Simulation summary

Fe5Co2 (R-3m) by r2SCAN → real permittivity ε′ at 633 nm -1.6, optical dielectric constant (imaginary part, 633 nm) 18
MgCr4O8 (R-3m) by r²SCAN+U (remark: has imaginary modes) → largest imaginary phonon frequency -71 cm-1
Ag2MgGeO4 (I-4) by Slack's formula on r²SCAN's elastic constants → Slack-model lattice thermal conductivity κ_L at room temperature 0.2 W/(m·K)
NbNi14Sb (P4/mmm) by r2SCAN → density of states at the Fermi level with spin-orbit coupling 1.20 per eV per atom
CuMg(SO4)2 (P21/c) by r2SCAN → average on-site force constant of Cu 201 N/m, average on-site force constant of Mg 158 N/m, average on-site force constant of S 1245 N/m, average on-site force constant of O 382 N/m
RbCe2CuTe4 (Cmcm) by r²SCAN+rVV10 → magnitude of e²qQ/h at the Cu site 9.97 MHz, max. NQR freq. (Cu) 5.55 MHz
NbCoMo4 (Cmm2), +2.4% biaxial strain in the (001) plane, other dimensions held by SCAN → average DOS within approximately ±0.2 eV of the Fermi level 0.761 states/eV per atom
GdNb0.625Ta0.375O4 (C2/c), randomly substituted solid solution by r2SCAN → alloy mixing energy E_mix 0.4 meV atom⁻¹, ΔH_mix/[x(1 − x)] 0.009 eV per shared site, net magnetic spin moment μ_spin 0.00 μB per atom, mass density 7.58 g/cc, excess volume relative to Vegard's law -0.1 %
NaPuAs2O7 (P1) by r2SCAN → formation energy relative to the convex hull 99 meV atom⁻¹, cohesive energy per atom 4.70 eV atom⁻¹, mass density 5.16 g/cc, formation enthalpy with spin-orbit coupling -1.995 eV atom⁻¹
a-Al2SiO5, interstitial nitrogen atom (N_i) by HSE06 (remark: this method missed its lab check; a learned potential made the glass; HSE06 spreads holes too much in silica; often inside a band) → standard deviation over sites of the vertical charge transition level above the VBM, charge 0 to +1 0.19 eV
Ca2Pd5Au4 (Fmmm) by r2SCAN → Bader partial charge averaged over Ca sites 1.51 e, Bader partial charge averaged over Pd sites -0.23 e, Bader partial charge averaged over Au sites -0.47 e
NaSeF5 (Pnma) by r2SCAN → electron mass parallel to the b-axis 6.7 m_e, electron effective mass along c 8.7 m_e, effective mass of electrons along the crystallographic a axis 8.8 m_e
Zr5Ir3B (P63/mcm) by PBEsol → calculated energy gap 0.0 eV
Y7RhBr12 (R-3) by r²SCAN+rVV10 shifted to the HSE06 gap → calculated absorption threshold measured from the band-gap energy 0.01 eV, energy at which direct absorption first reaches 10 per micrometre 0.72 eV, α_direct at λ = 589 nm 15 per μm, ideal PCE at 0.5 μm absorber thickness (direct transitions only) 13.6 %
Na3Ca4(PO4)3(TeO3) (P63) by r²SCAN+rVV10 → net magnetization 0.0 μB per atom
cubic Ir3Ge7(100)/cubic TiN(100) by r²SCAN+rVV10 → interface separation energy 1.46 J m⁻², shortest nearest-neighbor distance across the interface 2.31 Å, contact potential difference 1.98 eV
Rh5Ga2P (Pbam) by r2SCAN → ρλ along the worst axis 25.2 ×10⁻¹⁶ Ω m²
BaP3 (C2/m) by r2SCAN → single-axis rms displacement u_rms (Ba, 298 K) 0.108 Å, single-axis rms displacement u_rms (P, 298 K) 0.102 Å
Ta3GaN (Cmcm) by r2SCAN → perceptual lightness L* 79, CIELAB a* -1, b* coordinate in CIELAB colour space 3, C*_ab 3
BaPtZn (P63/mmc) by r2SCAN → mean energy for a set of vacant lattice sites 1.14 eV
cubic Mo3Ga(111)/trigonal TiS2(0001) by r²SCAN+rVV10 (remark: this method failed a lab check: work of separation) → interface separation energy 2.56 J m⁻²
Sr5Ge2N6 (C2/c), germanium monovacancy (VGe) by r²SCAN with HSE06 band edges → zero-phonon transition energy for hole capture by the q = -1 defect 2.01 eV, reorganization energy for hole capture by the q = -1 defect 1.08 eV, luminescence peak if a centre of charge -1 captures a hole radiatively 0.92 eV, FWHM at room temperature of the luminescence from hole capture by a centre of charge -1 0.66 eV
Y2RuRhGe2 (Pmc21) by r2SCAN → formation energy from the elements -0.9 eV atom⁻¹
TlYP2Se6 (P21) by r²SCAN+rVV10 → calculated smallest valence-to-conduction band separation at the same k-point 1.86 eV, calculated band gap including spin-orbit coupling 1.64 eV